DFT results

InGeS3 (C2/m) by r²SCAN+rVV10 -> shear modulus 17.7 GPa, Young's modulus 45.2 GPa, Poisson ratio 0.27, density 4.16 g/cm³, hydrostatic bulk modulus 28.9 GPa, universal anisotropy index 2.7
Sr2Pb (P-62m) by DFT (r2SCAN) -> shear modulus 17 GPa, Young's modulus 42 GPa
MoNiCu (P-6m2) by DFT (r2SCAN) -> shear modulus 104 GPa, Young's modulus 272 GPa, Poisson ratio 0.31, density 9.82 g/cm³, hydrostatic bulk modulus 236 GPa, universal anisotropy index 0.63
Lu2WO6 (P2/c) by DFT (r2SCAN) -> shear modulus 85 GPa, Young's modulus 221 GPa
TcN (Im-3) by DFT (r2SCAN) -> shear modulus 156 GPa, Young's modulus 385 GPa
B5As4P (I-4) by DFT (r2SCAN) -> shear modulus 144 GPa, Young's modulus 325 GPa
ordered ScIn0.75Ga0.25 (P4/mmm) by DFT (r2SCAN) -> shear modulus 40.9 GPa, Young's modulus 104 GPa, Poisson ratio 0.27, density 5.77 g/cm³, hydrostatic bulk modulus 74.1 GPa, universal anisotropy index 1.1
ordered Ba0.5Ca0.5Te (Pmmn) by r²SCAN+rVV10 -> shear modulus 21.4 GPa, Young's modulus 53.6 GPa, Poisson ratio 0.25, density 4.78 g/cm³, hydrostatic bulk modulus 36.3 GPa, universal anisotropy index 1.1
Zn(NO3)2 (R-3) by DFT (r2SCAN) -> shear modulus 18.1 GPa, Young's modulus 47.9 GPa, Poisson ratio 0.32, density 3.10 g/cm³, hydrostatic bulk modulus 44.5 GPa, universal anisotropy index 0.79
Ba8PdAu2 (C2/m) by DFT (r2SCAN) -> shear modulus 6.5 GPa, Young's modulus 17.1 GPa, Poisson ratio 0.31, density 4.92 g/cm³, hydrostatic bulk modulus 15.1 GPa, universal anisotropy index 0.63
BaSi2TeO8 (C2/m) by DFT (r2SCAN) -> shear modulus 48.2 GPa, Young's modulus 118 GPa, Poisson ratio 0.22, density 4.40 g/cm³, hydrostatic bulk modulus 59.0 GPa, universal anisotropy index 1.1
Sr3MgGe2 (Ibam) by DFT (r2SCAN) -> shear modulus 18.3 GPa, Young's modulus 45.8 GPa, Poisson ratio 0.25, density 3.81 g/cm³, hydrostatic bulk modulus 29.5 GPa, universal anisotropy index 1.4
Th2Ir6B (Fm-3m) by DFT (r2SCAN) -> shear modulus 92 GPa, Young's modulus 245 GPa
Sc4Cu2AgZn (R-3m) by DFT (r2SCAN) -> shear modulus 41.1 GPa, Young's modulus 107 GPa, Poisson ratio 0.30, density 5.50 g/cm³, hydrostatic bulk modulus 90.0 GPa, universal anisotropy index 0.58
In8Ru(PF6)7F6 (P-1) by DFT (r2SCAN) -> shear modulus 4 GPa, Young's modulus 11 GPa
Y3Mg3CuAgAu (P-6) by DFT (r2SCAN) -> shear modulus 24.9 GPa, Young's modulus 66.4 GPa, Poisson ratio 0.33, density 5.80 g/cm³, hydrostatic bulk modulus 66.6 GPa, universal anisotropy index 1.2